When CdZn2Be2Te5 (space group C2) is calculated with r2SCAN+rVV10, the cell volume per atom is 27 Å3/atom.
When CsRbTlBi (space group Imm2, #44) is calculated with HSE, the calculated minimum vertical gap between the valence and conduction bands is 0.87 eV and the calculated E_g (with SOC) is 0.00 eV.
When Ce3YN4 (space group Cmmm, #65) is calculated with r²SCAN, the interband part of Im ε(ω) at a photon energy of 3 eV is 4.9 and the interband part of Im ε(ω) at a photon energy of 5 eV is 4.5.
We ran PET-MAD-S 1.6+D3(BJ) (machine-learned potential) on a nanosheet of Mo2SSeTe2 (space group Cm, #8) (2 ML) and found that its cleavage energy is 0.5 J/m^2.
When Li4TiSe4 (space group I-42m, #121) is calculated with r2SCAN shifted to the HSE06 gap, the absorption threshold for vertical transitions at α = 1 μm⁻¹ is 3.40 eV, the calculated onset–gap separation (E_onset − E_gap) is 0.44 eV, the absorption threshold for vertical transitions at α = 10 μm⁻¹ is 3.44 eV, the 589 nm absorption coefficient due to k-conserving transitions is 0.00 per μm and the photovoltaic efficiency limit of a 0.5 μm film from direct optical transitions is 1.4 %.
We ran OFR2 on Ta2CN (space group Cmc21) and found that its cell volume per atom is 11 Å3/atom.
When MoTeSe (space group R3m, #160) is calculated with r2SCAN+rVV10, the calculated minimum vertical gap between the valence and conduction bands is 1.35 eV and the calculated E_g (with SOC) is 0.80 eV.
When Hf5Mn4Co (space group P4/mmm, #123) is calculated with r²SCAN, the elastic constant C11 is 249 GPa, the elastic constant C12 is 60.0 GPa, the elastic constant C13 is 82.1 GPa, the elastic constant C33 is 176 GPa, the elastic constant C44 is 53.6 GPa and the elastic constant C66 is 49.0 GPa.